Computed values

Q: What does PBE give for cubic CaB6 in Pm-3m?
A: The formation energy is -0.41 eV/atom.
Measurements on it find a formation enthalpy of -28.6 kcal/mol (298 K).

Task: estimate the r2SCAN shifted to the HSE06 gap result for orthorhombic CsLiFeS2 in Cmme.
Answer: refractive index at 589 nm (along a) 3.09, refractive index at 589 nm (along b) 2.13 and refractive index at 589 nm (along c) 2.20

Task: estimate the r2SCAN result for orthorhombic NaAg3O2 in Ibam.
Answer: hole mass (along c) 0.75 m_e, hole mass (along a) 0.84 m_e and hole mass (along b) 5.1 m_e

Q: What does HSE06 give for rhombohedral ScCr(BO3)2 in R-3?
A: The free path beyond which half of the heat is carried at 300 K by the Boltzmann equation in HSE06 is 49.4 nm, the share of the heat-carrying phonons' scattering that is by four-phonon collisions at 300 K by the Boltzmann equation in HSE06 is 3.3 % and the rise in the lattice thermal conductivity in HSE06 at 300 K with one isotope of each element is 1.1 %.